DFT results

r²SCAN+rVV10 predicts that glassy Al2O3-SiO2-Y2O3 (41.9 mol% Al2O3 and 5.1 mol% Y2O3, balance SiO2) (remark: a learned potential made the glass; this method failed its lab check; its conductivities tend to be low) has a harmonic (Allen-Feldman) thermal conductivity at 100 K of 0.466 W/(m·K), a harmonic (Allen-Feldman) thermal conductivity at 150 K of 0.689 W/(m·K), a harmonic (Allen-Feldman) thermal conductivity at 200 K of 0.852 W/(m·K), a harmonic (Allen-Feldman) thermal conductivity at 250 K of 0.970 W/(m·K), a harmonic (Allen-Feldman) thermal conductivity at 400 K of 1.17 W/(m·K) and a harmonic (Allen-Feldman) thermal conductivity at 500 K of 1.24 W/(m·K).
r²SCAN+rVV10 predicts that rhombohedral NaScO2(10-14) covered by cubic BaSe(100) has a work of separation of 0.418 J/m2, a shortest film–substrate distance of 2.83 Å and an interface dipole potential of 0.336 eV.
r2SCAN gives a Heusler Fe2TiAl(311) slab a WF of 3.83 eV.
Experimentally, Sb2S3 (Pnma) has a formation enthalpy of -35.7 kcal/mol (291 K). r2SCAN gives stibnite Sb2S3 [No. 62] a formation energy of -0.30 eV per atom.